First-principles data

SnIn$_3$GeSbAs$_2$ (R3m), start: HSE06 by G0W0@HSE06 with spin-orbit coupling → energy margin of the topological classification (G0W0) 0.18 eV
AgAlSnS$_4$ (silver aluminum tin sulfide) (I-4), -0.8% isotropic strain within the (001) plane by LDA → energy relative to the unstrained structure 0.363 meV atom⁻¹, average in-plane stress (tensile positive) -0.290 GPa
VCuO$_3$F (P-1), T = 300 K by r²SCAN → κ$_L$ along a in a single 100 nm grain 5.3 W m⁻¹ K⁻¹, grain-interior phonon thermal conductivity parallel to b at 100 nm grain size 3.8 W m⁻¹ K⁻¹, phonon thermal conductivity in the c direction inside one 100 nm grain 5.5 W m⁻¹ K⁻¹
C$_{12}$H$_8$N$_6$O$_2$S$_2$ (P-1) by r2SCAN+rVV10 → number of electrons in occupied 2p states per C atom 2.6, VBM-referenced center of mass of the occupied C 2p partial DOS -5.71 eV, number of electrons in occupied 1s states per H atom 0.6, VBM-referenced center of mass of the occupied H 1s partial DOS -6.77 eV, number of electrons in occupied 2p states per O atom 4.4, VBM-referenced center of mass of the occupied O 2p partial DOS -4.61 eV
GaSiSe (R-3m) by r2SCAN and r2SCAN+rVV10 → static dielectric constant κ 9.8
La$_2$Cu$_3$Ga intermetallic (Imm2) by r²SCAN → unscreened Drude ħω_p 3.27 eV, minimum unscreened ħω_p over polarizations 2.95 eV, lowest plasmon energy 11.66 eV, −ε$_1$/ε$_2$ at 633 nm 0.55, solar absorptance α$_s$ (opaque) 36 %, daylight transmittance of a 10 nm film 34 %
CaCuMg$_{30}$O$_{32}$ (calcium copper magnesium oxide) (P4/mmm), T = 300 K by r²SCAN → frequency below which phonons contribute 50% of κ$_L$ in 100 nm grains 147 cm^-1, frequency below which phonons contribute 90% of κ$_L$ in 100 nm grains 367 cm^-1
dittmarite-type KMnPO$_4$·H$_2$O by HSE → maximum magnitude of the atomic-sphere moment μ(Mn) 4.22 Bohr magnetons
CaGeF$_6$ (R-3) by r²SCAN → closest Ge–F contact distance 1.80 Å, closest Ca–F contact distance 2.26 Å
AuKGeS$_3$ (P2$_1$/c) by r2SCAN+rVV10 → ΔE$_f$ -0.71 eV atom⁻¹
Y$_2$MnHfO$_6$ (yttrium manganese hafnium oxide) (P2$_1$/c) by r2SCAN+U → V$_{zz}$ at the Y nucleus -9.76 ×10²¹ V/m², asymmetry parameter η of the Y EFG tensor 0.99, V$_{zz}$ at the Mn nucleus 4.40 ×10²¹ V/m², asymmetry parameter η of the Mn EFG tensor 0.29, abs(C$_Q$) for Mn 35.1 MHz, Mn NQR frequency ν$_{NQR}$ (highest line) 10.4 MHz
PbRb$_2$P$_2$O$_7$ (C2/c) by r2SCAN shifted to the HSE06 gap + SOC → 589 nm index of refraction with vibration direction nearly normal to (001) 1.71, refractive index at 589 nm for light polarized at 3° to a 1.73, refractive index at 589 nm for light polarized along b 1.73
EuK$_2$GeSe$_5$ (P2$_1$/c) by r2SCAN+rVV10 → unit-cell parameter a 11.747 Å, lattice constant b 9.885 Å, c-axis length 8.801 Å, beta 90.51 deg
LaCo$_2$Sn$_2$ intermetallic (C2/m) by r²SCAN → magnetization M 0.00 μB per atom
orthorhombic SrGd$_2$O$_4$(001)/cubic Sc$_4$C$_3$(110) by r2SCAN+rVV10 → work of separation W$_{sep}$ 1.63 J/m2, shortest interatomic distance across the interface 2.00 Å, interfacial dipole -1.26 eV
Ca$_3$TeSe$_2$ (P-3m1) by r2SCAN+rVV10 → rms vibrational amplitude of calcium along a single axis at T = 0 K 0.052 Å, rms vibrational amplitude of tellurium along a single axis at T = 0 K 0.039 Å, rms vibrational amplitude of selenium along a single axis at T = 0 K 0.044 Å